formula  space group  method  remark  result
monoclinic Ba3Ge2S2  P2/c  DFT (r2SCAN)  -  volume of the unit cell (28 atoms) 960.1 Å³; volume per atom 34.29 Å³
NbMoV4  I-4m2  DFT (r2SCAN)  -  unit cell volume 175.4 Å³; number of atoms in the cell 12
GeHf3O8  P3  RPBE  -  cell volume V 333.5 Å³; number of formula units Z 1; volume per atom 27.79 Å³
rutile-type silicon(IV) oxide  -  DFT (r2SCAN)  -  unit cell volume 46.74 Å³; number of formula units Z 2
orthorhombic Fe3B2  Cmmm  DFT (r2SCAN)  -  cell volume 90.00 Å³; number of atoms in the cell 10
rhombohedral Mn3SeO6  R-3  CHGNet 0.3.0 (machine-learned potential)  -  unit cell volume (hexagonal axes, 60 atoms) 709.1 Å³
C6H23N3NiO7Te  P-1  r2SCAN+rVV10  -  volume of the conventional unit cell 688.4 Å³; number of formula units Z 2; volume per atom 8.395 Å³
Ba6AuScHf4O18  Immm  DFT (r2SCAN)  -  volume of the conventional unit cell (60 atoms) 859.8 Å³
hexagonal LiOs2B  P6_3/mmc  DFT (r2SCAN)  -  cell volume V 98.56 Å³; number of atoms in the cell 8; volume per atom 12.32 Å³
tetragonal MgScHf  P4/nmm  MACE-MPA-0 (machine-learned potential)  -  cell volume (Z = 2) 138.4 Å³; volume per atom 23.06 Å³
hexagonal Tl3Y5O12  P6_3mc  hybrid DFT (HSE06)  -  cell volume V 593.2 Å³; number of atoms in the cell 40; volume per atom 14.83 Å³
trigonal SrIn2RuO6  P-3m1  DFT (r2SCAN)  -  volume of the unit cell (Z = 1) 121.1 Å³
rhombohedral bismuth iron oxide  -  AM05  not the ground state  conventional cell volume (hexagonal axes, 30 atoms) 348.2 Å³
monoclinic Hf3Ti5Co4Au4  Cm  DFT (PBEsol)  -  conventional cell volume 503.9 Å³; number of formula units Z 2
tetragonal BiGeO4  I4_1/a  r2SCAN+rVV10  -  unit cell volume (24 atoms) 283.7 Å³; volume per atom 11.82 Å³
Cr6Al2GaB6  C2/m  DFT (PBEsol)  -  unit-cell volume (30 atoms) 279.1 Å³